Calculated properties

formula & symmetry & case & functional & result \\
\hline
La$_{5}$N$_{4}$Cl & C2/m, #12 & (201) face & r2SCAN+rVV10 & work function Φ 1.94 eV \\
CsSrVO4 & P21/m & - & DFT (r2SCAN) & zz component of the Cs electric-field-gradient tensor in its principal axis system 4.69 ×10²¹ V/m²; Cs-site field-gradient asymmetry parameter 0.68; modulus of the cesium nuclear quadrupole coupling e²Qq/h 0.389 MHz; highest pure quadrupole resonance frequency of cesium 0.079 MHz; zz component of the Sr electric-field-gradient tensor in its principal axis system 4.21 ×10²¹ V/m²; Sr-site field-gradient asymmetry parameter 0.41 \\
NbPd3 on AlSb(110) & - & - & DFT (r2SCAN) & interfacial energy -0.34 J m⁻² \\
Fe$_{2}$CoIr$_{9}$ & P4/mmm, #123 & - & DFT (r2SCAN) & density of states at the Fermi level with spin-orbit coupling 0.85 per eV per atom; atomization energy per atom with SOC 5.99 eV atom⁻¹ \\
Cs$_{2}$CeU$_{2}$Se$_{6}$ & C2/m, #12 & - & r2SCAN+rVV10 & volume 36.6 A^3/atom \\
BaPdCl$_{6}$ & C2/c, #15 & - & r2SCAN+rVV10 & volume 26.6 A^3/atom \\
BaAg2TiSe3S & P1 & - & r2SCAN+rVV10 & shortest Ti–S bond length 2.25 angstrom; shortest Ti–Se bond length 2.40 angstrom; shortest Ag–S bond length 2.47 angstrom; shortest Ag–Se bond length 2.58 angstrom; shortest Ba–S bond length 3.33 angstrom \\
V$_{2}$Ni$_{9}$Sb & P4/mmm, #123 & 121Sb Mössbauer spectrum & DFT (r2SCAN) & Sb isomer shift δ (vs. InSb) 3.25 mm/s; nuclear quadrupole coupling constant of antimony -1.87 mm/s; zz component of the Sb electric-field-gradient tensor in its principal axis system 4.28 ×10²¹ V/m²; Sb-site field-gradient asymmetry parameter 0.00 \\